First-principles data

At the r2SCAN+rVV10 with HSE06 band edges level, SiH on BiBrTe shows a ΔEc (SiH relative to BiBrTe) of 1.85 eV.